Task: estimate the DFT (r2SCAN) result for NaTbSiO4 in Pnma.
Answer: crystal density 4.91 g/cc and E_hull (compound itself excluded from the hull) -29 meV/atom

Q: What does PET-OMAD-S (machine-learned potential) give for rock-salt NbC in Fm-3m (+2.4% uniaxial strain along [110], other dimensions held)?
A: The lowest zone-centre optic mode frequency (negative when imaginary) is 485.7 cm⁻¹.